First-principles data

Within LDA, CaPtGeSi₂ (space group I4mm, tetragonal) is found to have a unit cell volume of 178.4 Å³, a number of atoms in the cell of 10 and a volume per atom of 17.84 Å³. Ba₂ZrSnO₆ (space group Fm3̄m, cubic) was studied in LDA, where its unit cell volume (40 atoms) equals 562.5 Å³. Within optB88-vdW, WRh₃Al₄ (space group Pmmm, orthorhombic) is found to have a unit-cell volume of 113.8 Å³, a number of formula units Z of 1 and a volume per atom of 14.22 Å³. BeTe (space group F-43m) was studied in PBEsol+D3(BJ)+SOC, where its cell volume V (8 atoms) equals 170.5 Å³ and its volume per atom equals 21.31 Å³. Within PET-OMat-S+D3(BJ) (machine-learned potential), wurtzite InSb (space group P63mc) is found to have a unit-cell volume of 140.5 Å³, a number of atoms in the cell of 4 and a volume per atom of 35.13 Å³. VMnRuPt (space group Pmmm, orthorhombic) was studied in r2SCAN, where its unit-cell volume (Z = 1) equals 56.04 Å³. SrMgTiO₄ (space group P2₁/m, monoclinic) was studied in r2SCAN, where its unit cell volume equals 361.5 Å³, its number of formula units Z equals 4 and its volume per atom equals 12.91 Å³. CdHgTe₂ (space group P3m1, trigonal) was studied in PET-OMAD-S (machine-learned potential), where its cell volume V equals 137.7 Å³, its number of formula units Z equals 1 and its volume per atom equals 34.43 Å³. Gd₄Cu₂S₇ (space group C2/m, monoclinic) was studied in PBE, where its cell volume V (26 atoms) equals 566.8 Å³ and its volume per atom equals 21.80 Å³. Within optB88-vdW, ErPt3 (space group Pm-3m) is found to have a conventional cell volume of 68.96 Å³ and a number of atoms in the cell of 4. Within r²SCAN+D3(BJ), W₃NbS₇Se (space group P3m1, trigonal) is found to have a cell volume (Z = 1) of 223.0 Å³ and a volume per atom of 18.58 Å³. CuSbSe (space group Pnma, orthorhombic) was studied in BLYP, where its cell volume equals 331.4 Å³ and its number of atoms in the cell equals 12. HfVSi (space group P4/nmm, tetragonal) was studied in r2SCAN, where its cell volume V equals 94.92 Å³ and its number of atoms in the cell equals 6. SrEuAu2P2 (space group Imm2) was studied in PET-OMat-S (machine-learned potential), where its volume of the unit cell (24 atoms) equals 551.5 Å³ and its volume per atom equals 22.98 Å³. Within PBEsol, GeSi4 (space group Imma) is found to have a volume of the conventional unit cell of 410.9 Å³ and a number of formula units Z of 4. Zr2MnSi2 (space group P4/mbm) was studied in r2SCAN, where its conventional cell volume (10 atoms) equals 170.7 Å³. Within PET-OMat-S (machine-learned potential), MgLa6Sn (space group P4/mmm) is found to have a cell volume V (8 atoms) of 263.6 Å³. NbGe7C8 (space group P3m1) was studied in PET-OMat-S (machine-learned potential), where its unit cell volume equals 200.1 Å³, its number of formula units Z equals 1 and its volume per atom equals 12.51 Å³. CuMgInTe₃ (space group Cm, monoclinic) was studied in r²SCAN+rVV10, where its conventional cell volume equals 372.2 Å³ and its number of atoms in the cell equals 12. TiS₂Br₂ (space group C2/m, monoclinic) was studied in r²SCAN+D3(BJ)-ATM, where its unit-cell volume (Z = 4) equals 485.2 Å³ and its volume per atom equals 24.26 Å³. Within r2SCAN, Pb₃SnS₂Se₂ (space group Cmmm, orthorhombic) is found to have a conventional cell volume of 441.0 Å³, a number of formula units Z of 2 and a volume per atom of 27.56 Å³. InGaAl₂O₆ (space group R3, rhombohedral) was studied in SevenNet-0 (machine-learned potential), where its unit cell volume (hexagonal axes) equals 303.2 Å³ and its number of atoms in the cell equals 30. Within rVV10, LiMnCl₆ (space group C2/m, monoclinic) is found to have a unit cell volume of 354.0 Å³, a number of atoms in the cell of 16 and a volume per atom of 22.13 Å³. WTa7 (space group P2/m) was studied in EAM (force field), where its volume of the conventional unit cell (Z = 1) equals 141.4 Å³ and its volume per atom equals 17.68 Å³.